* potassium europium fluoride KEu4F10 (space group I4/m, tetragonal): r2SCAN meta-GGA number of electrons in occupied 3p states per K atom 6.0, occupied K 3p band center relative to the Fermi level -14.40 eV, number of electrons in occupied 5d states per Eu atom 0.7, occupied Eu 5d band center relative to the Fermi level -7.25 eV, number of electrons in occupied 4f states per Eu atom 6.7, occupied Eu 4f band center relative to the Fermi level -0.46 eV
* Ca2YPt9 intermetallic (space group R-3m, rhombohedral): r2SCAN meta-GGA average QTAIM charge of Ca 1.42 e, average QTAIM charge of Y 1.95 e, average QTAIM charge of Pt -0.53 e
* ZnNi9O10 (space group P-1), (110) surface, ending in ZnNi4O5 over Ni5O5, from the bulk band edges: HSE06 hybrid DFT surface ionization potential (IP) 5.68 eV
* interface between crystalline TaN and a-HfO2, interfacial oxygen 2 nm⁻²: r2SCAN meta-GGA (remark: a learned potential made the glass; this method failed its lab check) effective work function 4.966 eV